monoclinic ScO2 (C2/m), absolute temperature 300 K | r2SCAN | a-axis phonon thermal conductivity κph 26 W/(m·K) | lattice thermal conductivity κl in the b direction 24 W/(m·K) | κL,c 22 W/(m·K)
triclinic C16H32CoN6O14 (P-1) | r2SCAN+rVV10 | ⟨q_Bader⟩(N) -0.54 e | ⟨q_Bader⟩(H) 0.43 e | ⟨q_Bader⟩(Co) 1.44 e | ⟨q_Bader⟩(C) 0.36 e | ⟨q_Bader⟩(O) -1.27 e
C18H13Cl2NO2 (P-1) | r2SCAN+rVV10 shifted to the HSE06 gap | RI at 589 nm (almost normal to the bc plane) 1.64 | n (λ = 589 nm, E at 15° to b) 1.97 | principal refractive index at 589 nm (axis inclined 33° to c) 2.09
rhombohedral CaSn(H2PO2)6 (R-3) | r2SCAN and r2SCAN+rVV10 | ε_inf 2.57 | ionic dielectric constant ε_ion 2.16 | refr. index 1.60 | birefringence 0.033 | sub-gap reflectivity R 0.054 | optical polarizability 31.2 Å³ per formula unit